Crystal	Symmetry	Theory	Theoretical bandgap energy [eV]
Ca3W2As6	I4/mmm, tetragonal	LAK	0.00